Computed values

potassium ruthenium iodide (K₂RuI₆) (space group Fm3̄m) was studied in MS2 (remark: another spin order may be lower), where its magnetic moment equals 2.00 μB/formula unit.